{"compound": "SnGeO3", "space_group": "P-31m", "method": "r²SCAN", "conventional cell volume (10 atoms) [Å³]": 209.0, "volume per atom [Å³]": 20.90}
{"compound": "CoCu", "space_group": "P-6m2", "method": "GGA-PBE", "conventional cell volume (Z = 1) [Å³]": 23.04}
{"compound": "CdHg2In3Sb3Se3", "space_group": "Cm", "method": "r²SCAN", "conventional cell volume [Å³]": 779.7, "number of atoms in the cell": 24}
{"compound": "Bi2Sb2S3Te3", "space_group": "Cm", "method": "PBE+D3(BJ)", "conventional cell volume [Å³]": 579.4, "number of formula units Z": 2}
{"compound": "HfAuIn", "space_group": "F-43m", "method": "SCAN", "conventional cell volume (12 atoms) [Å³]": 259.1}
{"compound": "Sn3SiO8", "space_group": "Pmmm", "method": "GGA-PBE", "conventional cell volume (12 atoms) [Å³]": 137.6, "volume per atom [Å³]": 11.46}
{"compound": "GeV2S7", "space_group": "P-1", "method": "r²SCAN+rVV10", "conventional cell volume (40 atoms) [Å³]": 744.8}
{"compound": "MgGa2Te4", "space_group": "P-42m", "method": "r²SCAN+rVV10", "conventional cell volume (Z = 1) [Å³]": 222.7, "volume per atom [Å³]": 31.81}